First-principles data

| formula | space group | system | method | adsorption energy of F by r2SCAN [eV] |
|---|---|---|---|---|
| orthorhombic TiIr | Cmmm, orthorhombic | slab: large | r²SCAN | -1.82 |
| TiNbMo | Fmm2 | (001) surface | r²SCAN | -2.953 |
| trigonal Pd<sub>3</sub>Cu (0001) | P-3m1, trigonal | slab: large | r²SCAN | 0.38 |